Computed values

DFT (r2SCAN) predicts that Zn17Pu2 [R-3m] has an energy above hull of 0.0 meV/atom, a cohesive energy of 1.88 eV/atom, a states at Fermi level of 0.39 per eV per atom, an unenhanced Sommerfeld coefficient of 17.5 mJ/(mol K²), a density of 8.90 g/cm³ and a formation energy with spin-orbit coupling of -0.219 eV/atom.
DFT (r2SCAN) gives U2PH2S [P-3m1] an energy above hull of 0.0 meV/atom, a cohesive energy of 4.86 eV/atom, a states at Fermi level of 0.32 per eV per atom, an unenhanced Sommerfeld coefficient of 4.56 mJ/(mol K²), a density of 9.42 g/cm³ and a formation energy with spin-orbit coupling of -1.209 eV/atom.
PBEsol+DMFT at 600 K with a fixed double counting, paramagnetic predicts that YCoC [P42/mmc] (double counting: fixed, bands: pbesol, kelvin: 600) has a paramagnet's gap by DMFT of 0.0 eV, a mass enhancement by DMFT of 2.30, an electronic heat capacity coefficient γ by DMFT, per formula unit of 21.9 mJ/(mol K²), a paramagnet's largest lasting local moment along one axis by DMFT of 0.70 μB and a largest instantaneous local moment along one axis by DMFT of 1.55 μB. When YCoC (P42/mmc) is measured, the band gap is 0 eV (a metal, no gap) and the Sommerfeld coefficient is 14.01 mJ/(mol K²).
DFT (r2SCAN) predicts that V7Ti6 [R-3m] has an energy above hull of 121 meV/atom, a cohesive energy of 4.57 eV/atom, a states at Fermi level of 1.69 per eV per atom, an unenhanced Sommerfeld coefficient of 51.7 mJ/(mol K²) and a density of 5.44 g/cm³.